r2SCAN predicts that Sr2InO3F (space group P4/nmm) has a minimum In–O interatomic distance of 2.08 Å, a minimum Sr–O interatomic distance of 2.35 Å and a minimum Sr–F interatomic distance of 2.44 Å.
r2SCAN gives a neutral Cr vacancy in CrCoSi (space group Pnma) (at the Cr-rich extreme) a formation energy of the unrelaxed defect of 2.83 eV.
r2SCAN gives Tl2EuP4O12 (space group I-4) a per-atom electron population of the occupied Tl(6s) states of 1.9, a thallium 6s band centre (filled states only, valence band top at zero) of -6.74 eV, a per-atom electron population of the occupied Tl(6p) states of 0.5, a thallium 6p band centre (filled states only, valence band top at zero) of -7.69 eV, a per-atom electron population of the occupied Eu(5d) states of 0.8 and a europium 5d band centre (filled states only, valence band top at zero) of -8.19 eV.
r2SCAN predicts that Sr3MnO4 (space group Pmn2_1) has a net magnetic moment μ of 0.00 μB per atom.